Calculations on Al2Sc3Li in P-3m1 with DFT (PBE) yield a total magnetic moment per formula unit of 0.00 μB. Calculations on ScAsO4 in Cmcm with r2SCAN meta-GGA yield a total magnetic moment per formula unit of 0.00 μB. With DFT (PBEsol), we obtain for Ti3Fe3CN5 in P3m1 (remark: another spin order may be lower) a magnetic moment per formula unit of 2.69 μB. Calculations on KSrSc2Zn8 in P6/mmm with r²SCAN+rVV10 yield a magnetic moment per formula unit of 0.00 μB. With r2SCAN meta-GGA, we obtain for Ga16Zr31Hf in Fmm2 a total magnetic moment of 0.00 μB per formula unit. With r2SCAN meta-GGA, we obtain for MgAg2GeS4 in I-4 a magnetic moment per formula unit of 0.00 μB. Calculations on Cr4Ti2Si5 in Ibam with r2SCAN meta-GGA yield a magnetic moment per formula unit of 0.00 μB. Calculations on Ga5La3O12 in Ia-3d with HSE06+D3 yield a total spin moment of 0.00 μB/formula unit. Calculations on ZrCl2 in P-3m1 with r²SCAN+D4 yield a magnetic moment per formula unit of 0.00 μB. With r2SCAN meta-GGA, we obtain for Sn3Gd in P4/mmm a total magnetic moment per formula unit of 0.00 μB. With r²SCAN+D4, we obtain for Cu3Te2O6F2 in C2/m a net moment per formula unit of 1.00 μB. With HSE06+D3, we obtain for β-MgCl2 in P-3m1 a magnetic moment per formula unit of 0.00 μB.